With DFT (r2SCAN), we obtain for CaPbSe2 (No. 65) a cell volume (8 atoms) of 223.8 Å³ and a volume per atom of 27.98 Å³.
With DFT (PBEsol), we obtain for Pt2AuZn7 (No. 156) a cell volume (10 atoms) of 160.4 Å³.
Calculations on Mo2Co5Ir (No. 38) with DFT (r2SCAN) yield a cell volume of 193.9 Å³ and a number of formula units Z of 2.
With rVV10, we obtain for TiMoS3Se (No. 156) a cell volume (Z = 1) of 118.4 Å³ and a volume per atom of 19.73 Å³.
With r2SCAN+rVV10, we obtain for Fe3OCl5 (No. 8) a cell volume (Z = 2) of 357.1 Å³.
With DFT (r2SCAN), we obtain for Cr2VS3 (No. 193) a cell volume of 191.5 Å³ and a number of atoms in the cell of 12.
With SevenNet-l3i5 (machine-learned potential), we obtain for Nb2PtNiSi2 (No. 11) a cell volume of 174.7 Å³ and a number of formula units Z of 2.
Calculations on Cs4AuCl3 (Pm-3m) with r2SCAN+SOC yield a cell volume (Z = 1) of 352.2 Å³.
Calculations on K2Sn2S5 (No. 15) with r2SCAN+D4 yield a cell volume (Z = 4) of 948.2 Å³.
Calculations on MgMn3Cr8O16 (No. 115) with r2SCAN+U yield a cell volume (Z = 1) of 298.8 Å³ and a volume per atom of 10.67 Å³.
With DFT (r2SCAN), we obtain for EuAcO3 (No. 62) a cell volume (Z = 4) of 334.4 Å³.
With DFT (PBEsol), we obtain for BaZn2F6 (No. 164) a cell volume (Z = 2) of 246.5 Å³ and a volume per atom of 13.69 Å³.
With SevenNet-0 (machine-learned potential), we obtain for Zr3TaN (No. 221) a cell volume of 93.80 Å³ and a number of formula units Z of 1.
Calculations on Ag2HgSnS2Te2 (No. 39) with DFT (r2SCAN) yield a cell volume of 931.7 Å³ and a number of formula units Z of 4.
Calculations on K6Au2HgO2 (No. 227) with r2SCAN+rVV10 yield a cell volume (Z = 8) of 2409 Å³ and a volume per atom of 27.37 Å³.
Calculations on CuZnP (No. 156) with DFT (r2SCAN) yield a cell volume (Z = 2) of 92.88 Å³ and a volume per atom of 15.48 Å³.
With r2SCAN+SOC, we obtain for SrIr2B2 (No. 70) a cell volume of 610.4 Å³ and a number of atoms in the cell of 40.
Calculations on Hf2Rh3In (No. 123) with DFT (r2SCAN) yield a cell volume (6 atoms) of 102.5 Å³.
With r2SCAN+rVV10, we obtain for TlInI2 (R-3m) a cell volume (hexagonal axes) of 496.9 Å³ and a number of formula units Z of 3.
Calculations on tetragonal pentavanadium trisilicide with DFT (PBEsol) yield a cell volume (32 atoms) of 405.3 Å³.
Calculations on Pb2MgNpO6 (No. 12) with r2SCAN+U yield a cell volume of 279.6 Å³, a number of formula units Z of 2 and a volume per atom of 13.98 Å³.
Calculations on Cu4Ag2Al9 (No. 12) with CHGNet 0.3.0 (machine-learned potential) yield a cell volume (Z = 2) of 455.5 Å³.
Calculations on rhombohedral Sb2Se3 (R-3m) with PBE+D3(BJ) yield a cell volume (hexagonal axes, Z = 3) of 392.5 Å³.
With DFT (r2SCAN), we obtain for HfVCo (Cmcm) a cell volume of 350.6 Å³ and a number of formula units Z of 8.